[r2SCAN] LiNiPt2 (Cmmm): bandwidth of spin-wave excitations = 197 meV